| crystal | space group | theory | Drude plasma energy ħΩ_p [eV] | root-mean-square Fermi velocity [×10⁵ m/s] | ρλ [×10⁻¹⁶ Ω m²] | minimum plasma frequency [eV] | maximum plasma energy ħω_p [eV] | electrical resistivity times electron mean free path (ρ·λ) for transport along the best axis [×10⁻¹⁶ Ω m²] |
|---|---|---|---|---|---|---|---|---|
| Sr2Zn7Ga | P-4m2 | r2SCAN | 5.59 | 7.30 | 12.0 | 4.42 | 6.09 | 9.90 |